{"formula": "monoclinic AlB₃N₄", "sg": "Cm", "case": "+1.6% [100] uniaxial strain", "xc": "GFN1-xTB (tight binding)", "remark": "doubtful: it relaxed to a cell whose proportions differ from the given one's by over 8%", "energy relative to the unstrained cell [meV/atom]": 0.537, "uniaxial stress, positive in tension [GPa]": 1.099}